Computed values

## trigonal magnesium bismuthide
r2SCANh results
ΔE$_f$: -0.35 eV/atom
measured: formation enthalpy -126.8 kJ/mol

## AlB2-type ScB2 (space group P6/mmm)
HSE06+D3 results
ΔE$_f$: -1.00 eV/atom
measured: formation enthalpy -307 kJ/mol (AlB2 type, solution calorimetry)

## CsHS$_2$O$_7$ (space group P-1, no. 2)
r2SCAN results
ΔE$_f$: -1.52 eV/atom

## TaNbRu6 (space group P4/mmm)
r2SCAN results
ΔE$_f$: -0.18 eV/atom

## Sn2Sb2Te2Se3 (space group Cm)
PBEsol results
ΔE$_f$: -0.23 eV/atom

## Au$_4$SnBi$_2$Sb (space group I4/mmm, no. 139)
r2SCAN+rVV10 results
ΔE$_f$: 0.00 eV/atom

## Ca2Cu7Al12 (space group P-3)
r2SCAN results
ΔE$_f$: -0.25 eV/atom

## Pd2PtAg5 (space group Immm)
r2SCAN results
ΔE$_f$: 0.01 eV/atom

## Y$_3$AlH$_4$ (space group P4/mmm, no. 123)
r2SCAN results
ΔE$_f$: -0.72 eV/atom

## Sc$_2$Se$_2$Te (space group Immm, no. 71)
WC results
ΔE$_f$: -1.54 eV/atom

## NiNpF6 (space group Fm-3m)
r2SCAN+U results
ΔE$_f$: -3.29 eV/atom

## Hf$_2$TaSe$_6$ (space group C2/m, no. 12), 2D slab, number of layers: 1
r2SCAN-L results
remark: doubtful: it includes the strain energy of another functional's geometry
ΔE$_f$: -1.23 eV/atom

## SrCuCrTe$_3$ (space group P2$_1$/m, no. 11)
r2SCAN+rVV10 results
ΔE$_f$: -0.85 eV/atom

## Cs4HgCdSn2 (space group P42/m)
r2SCAN+rVV10 results
ΔE$_f$: -0.29 eV/atom

## Ba$_4$FeRe$_2$O$_{12}$ (space group C2/m, no. 12)
PBE+U results
ΔE$_f$: -2.69 eV/atom

## MnCo$_2$Zn (space group Imm2, no. 44)
r2SCAN results
ΔE$_f$: -0.09 eV/atom